Calculations on CeYGa₃ (Cmcm, orthorhombic) with DFT-r2SCAN yield an atomic volume of 23.3 Å³/atom.

With DFT-r2SCAN, we obtain for NiSnGe (Pnma) a spectral extent of optical hyperbolicity of 0.00 eV and an average interband contribution to Im(ε) in the 800–2500 nm range of 26.

With DFT-r2SCAN, we obtain for HoNiB4 (I4/mmm) a smallest boron–boron separation d_min of 1.67 Å, a nearest-neighbour bond length d(Ni–B) of 2.06 Å and a nearest-neighbour bond length d(Ho–B) of 2.75 Å.

With DFT-r2SCAN, we obtain for Li₄ZnTeO₆ (C2, monoclinic) an O 2p orbital occupancy per atom of 5.2 and a mean energy of the filled oxygen 2p states measured from the valence band edge of -2.46 eV.

Calculations on BaTiO₃(100) [Amm2]/BaS(100) [Fm-3m] with r²SCAN+rVV10 yield an interface separation energy of 0.764 J m-2, a shortest film–substrate distance of 2.35 Å and an interface dipole (ID) of 1.10 eV.

Calculations on LaPdAu (P-62m, hexagonal) with DFT-r2SCAN yield a spectral extent of optical hyperbolicity of 0.00 eV and an average interband contribution to Im(ε) in the 800–2500 nm range of 33.

With DFT-r2SCAN, we obtain for CaMnOSe (Pnma) a Néel transition temperature of 225 K, a magnetic transition temperature (MFA) of 577 K, a T_CW of -629 K, a spin-wave bandwidth of 60 meV and a speed of the fastest magnons of 22 km s⁻¹.

With DFT-r2SCAN, we obtain for a (100)-oriented BeAl₂SiN₄ surface (Pmn2₁, orthorhombic) a surface formation energy of 2.47 J m-2.

Calculations on Eu₂Au₄AgSn₃ (P-4m2, tetragonal) with PBEsol+U yield a computed electronic band gap of 0.00 eV.

With DFT-r2SCAN, we obtain for YNi₂In₅ (Immm, orthorhombic) a computed electronic band gap of 0.00 eV.

Calculations on Zn₂InAl₂ (I4/mmm, tetragonal) with MS-B86bl yield an atomic volume of 18.5 Å³/atom.

Calculations on Ti6RhZn (Pm-3) with DFT-r2SCAN yield an on-site magnetic moment m_Ti of 0.46 Bohr magnetons and an on-site magnetic moment m_Rh of -0.08 Bohr magnetons.

With DFT-r2SCAN, we obtain for MgInGaO₄ (R3m, rhombohedral) a square of the largest thickness-shear coupling factor k of 4.2 %, a largest effective e_31 of a substrate-clamped film of 0.65 C m⁻² and an energy-harvesting figure of merit FOM_max of 4.4 GPa.

Calculations on CsK₂MnCl₅ (I4/mcm, tetragonal) with r²SCAN+U+rVV10 yield a convex hull distance ΔE_hull of 26 meV atom⁻¹ and a ρ_calc of 2.82 g/cm^3.

Calculations on La₂Cu₂Al₃ (C2/m, monoclinic) with DFT-r2SCAN yield a 400–700 nm absorption cross section per volume of a sphere in water in the small-particle limit of 15 μm²/μm³ and a 700–1350 nm absorption cross section per volume of a sphere in water in the small-particle limit of 5.3 μm²/μm³.

With r²SCAN+rVV10 shifted to the HSE06 gap, we obtain for C₆H₁₀O₂S (Pnma, orthorhombic) a static refractive index n(0) of 1.66, an electronic dielectric constant of 2.74, a RI at 589 nm of 1.67, a birefringence Δn at long wavelengths of 0.081, a birefringence at a wavelength of 589 nm of 0.092 and an Abbe's number of 48.